monoclinic Sr2Ag2ZrS5 (C2/m) by r2SCAN + SOC (remark: The undoped crystal's own electrons and holes change the coefficient by 10 μV/K or more up to 10¹⁸ per cm³ at 600 K and up to 10¹⁹ at 900 K, and the second set's often at heavier doping and lower temperature too. Those values, of which some even have their sign reversed, hang on the gap, and on giving electrons and holes the same relaxation time. r2SCAN usually makes a gap too narrow. HSE06 gives these bands a gap of 1.16 eV) => undoped Seebeck coefficient (best conducting, 300 K) -234 μV/K, undoped Seebeck coefficient (best conducting, 600 K) -212 μV/K, undoped Seebeck coefficient (best conducting, 900 K) -217 μV/K, undoped Seebeck coefficient (second, 300 K) 306 μV/K, undoped Seebeck coefficient (second, 600 K) 246 μV/K, undoped Seebeck coefficient (second, 900 K) 182 μV/K